tetragonal MoIrCo2 in P4/mmm, No. 123 by PBEsol => C12 243.8 GPa, C13 218.3 GPa, C33 462.4 GPa, C44 214.6 GPa, maximum spin magnetic moment on a single atom 0.365 Bohr magnetons, ν (Hill average) 0.271